[r2SCAN with HSE06 band edges] BaGaSnH (P3m1), interstitial gallium (Ga_{i}), equilibrated with the crystal's decomposition phases (remark: further charges may be stable): formation energy with Fermi level at valence band top (charge +3) = 2.00 eV, formation energy with Fermi level at valence band top (charge +2) = 2.17 eV, formation energy with Fermi level at valence band top (charge +1) = 2.38 eV, formation energy with Fermi level at valence band top (charge 0) = 3.19 eV
[DFT-r2SCAN] Ti3Ta3Pt2 (R32): plasma frequency = 3.48 eV, rms Fermi velocity = 3.85 ×10⁵ m/s, resistivity times mean free path = 16.9 ×10⁻¹⁶ Ω m², lowest plasma frequency = 3.47 eV, highest plasma frequency = 3.48 eV, resistivity times mean free path along best axis = 16.8 ×10⁻¹⁶ Ω m²
[DFT-r2SCAN] Sr3Ni6Sb4As2 (Immm): volume = 20 Å³/atom
[r2SCAN+rVV10 shifted to the HSE06 gap] Cs2TeS2 (Cmc21): refractive index at long wavelengths = 2.21, electronic permittivity = 4.90, refractive index at 589 nm = 2.51, birefringence at long wavelengths = 0.414, birefringence at 589 nm = 0.664, onset of direct absorption at 1 per μm = 2.16 eV
[DFT-r2SCAN] beta-MoB (Cmcm), +0.8% equibiaxial strain in (001): lowest optical phonon at the zone centre (negative if imaginary) = 189.4 cm⁻¹
[DFT-r2SCAN] Nb8Fe (Fmmm), (100) surface, no spin: work function = 4.4 eV
[DFT-HSE06] MgHfZrIn (Pmmm): density of states within about 0.4 eV of the Fermi level = 0.641 states/eV per atom, energy of mixing from MgZr2In and MgHf2In in the P4/mmm structure = -7.322 meV/atom
[DFT-r2SCAN] Li2Mg3H8 (Cmce): energy above hull = 36 meV/atom, cohesive energy = 2.37 eV/atom, density = 1.15 g/cm³
[r2SCAN+rVV10] Cs2GdScSe4 (P-3m1): distance to the next valence band of its spin = 0.00 eV
[DFT-r2SCAN] Rh4NiIn5 (P4/mmm), (110) surface, 4.4 Å slab: density of states within about 0.2 eV of the Fermi level = 0.584 states/eV per atom
[GW (G0W0@HSE06)] GeCl3 (R-3), at 1 GPa: calculated band gap = 6.9 eV
[r2SCAN+rVV10 with HSE06 band edges] cubic Ag(100)/orthorhombic LaOS(201) interface (remark: this method failed a lab check: a barrier's change between two metals on one substrate): electron barrier = 1.26 eV, hole barrier = 1.26 eV
[DFT-HSE06] Ho5O4(TeO3)2Cl3 (C2/m) (remark: 4f levels left out): calculated band gap = 4.9 eV
[r2SCAN+rVV10] Fm-3m TaC(100) on C2/c LuNbO4(110): shortest distance across = 2.20 Å, interface dipole = 1.26 eV
[r2SCAN+rVV10 with HSE06 band edges] ordered W0.5Mo0.5Se2 (P-6m2), molybdenum vacancy (VMo): transition level above valence band (+1/0) = 0.04 eV, transition level below conduction band (+1/0) = 1.38 eV, transition level above valence band (0/-1) = 0.41 eV, transition level below conduction band (0/-1) = 1.01 eV, transition level above valence band (-1/-2) = 1.00 eV, transition level below conduction band (-1/-2) = 0.42 eV
[r2SCAN+U] Fe5O2F8 (P21/c): electron density of states mass = 14 m_e, effective density of conduction states at 300 K = 1.4e+21 per cm³, distance to the next conduction band of its spin = 0.00 eV, distance to the conduction bottom of the other spin = 1.88 eV, hole mass = 40 m_e, hole density of states mass = 14 m_e
[HSEsol] 2H-CuAlO2, +0.8% equibiaxial strain in (10-10): lowest optical phonon at the zone centre (negative if imaginary) = 76.05 cm⁻¹
[r2SCAN with HSE06 band edges] bridgmanite (MgSiO3) (Pnma), manganese atom occupying a magnesium lattice site (MnMg), defect formation energy minimized over growth conditions: formation energy with Fermi level at valence band top (charge +3) = -4.46 eV, formation energy with Fermi level at valence band top (charge +2) = -4.27 eV, formation energy with Fermi level at valence band top (charge +1) = -2.52 eV, formation energy with Fermi level at valence band top (charge 0) = 0.25 eV, formation energy with Fermi level at valence band top (charge -1) = 8.21 eV
[r2SCAN+rVV10] C25H28O4 (P1): mean Bader basin volume (C) = 8.9 Å³, mean Bader basin volume (H) = 6.8 Å³, mean Bader basin volume (O) = 16.2 Å³
[r2SCAN+D3(BJ)] ZrTeS4 (C2/m), 2D slab, 2L: cleavage energy = 0.3 J/m2
[DFT-r2SCAN] Ca2ZnWO6 (C2/m): electron effective mass = 2.60 m_e
[PET-MAD-S 1.6 (machine-learned potential)] chalcopyrite CdSiAs2 (I-42d), -1% equibiaxial strain in (100): lowest optical phonon at the zone centre (negative if imaginary) = 51.76 cm⁻¹
[r2SCAN+rVV10] Ca2InBiAs (P21/m): nearest neighbours (In–As) = 2.67 Å, nearest neighbours (Ca–As) = 2.97 Å, nearest neighbours (In–Bi) = 3.23 Å
[r2SCAN+U+rVV10] TlFeBr3 (Pnma), T/K = 300: cubic forces at classical thermal displacements percent of harmonic = 24, four phonon percent of heat carrying phonons scattering = 15, tunnelling percent of conductivity = 24